DFT results

At the r2SCAN with independent particles and HSE06's gap, at long wavelengths level, Al2Sr3P4 (C2/c) (gap: HSE06, wavelength: 589, thickness: 500) shows a long-wave refractive index by independent particles of 2.71 and a long-wave birefringence by independent particles of 0.107.